MnCr2SiSe6 in R3 (+1% biaxial strain in the (0001) plane) was studied in hybrid DFT (HSE06), where its maximum local spin moment equals 4.545 Bohr magnetons, its strain energy equals 1.810 meV per atom and its mean in-plane stress σ$_{∥}$ (positive = tensile) equals 1.416 GPa.
Within PBEsol+U, monoclinic C$_{8}$H$_{28}$F$_{10}$N$_{4}$O$_{2}$Ti$_{2}$ in P2$_{1}$/c (remark: not the ground state) is found to have a maximum local spin moment of 0.000 Bohr magnetons.
hexagonal VMoSe$_{4}$ in P$\bar{6}$m2 was studied in DFT (LDA), where its maximum local spin moment equals 0.000 Bohr magnetons.
Within hybrid DFT (HSE06), CaMnS2O8 in C2/m (on the lattice of CaCoS2O8) is found to have a maximum local spin moment of 4.420 Bohr magnetons.
Within HSE06+D3(BJ), monoclinic C$_{8}$H$_{5}$NiS$_{5}$ in P2$_{1}$ (pressurized to 1.5 GPa) is found to have a maximum local spin moment of 0.510 Bohr magnetons.
trigonal Cs$_{2}$LiCrH$_{6}$ in P$\bar{3}$m1 (ferromagnetic order) was studied in revTPSS, where its maximum local spin moment equals 2.928 Bohr magnetons.
Within BEEF-vdW, the (11$\bar{2}$0) face of rhombohedral KErTe$_{2}$ in R$\bar{3}$m (thickness t = 4.4 Å) is found to have a maximum local spin moment of 2.632 Bohr magnetons.
cubic BaSrMnTeO$_{6}$ in F$\bar{4}$3m was studied in TASK (remark: not the ground state), where its maximum local spin moment equals 4.520 Bohr magnetons.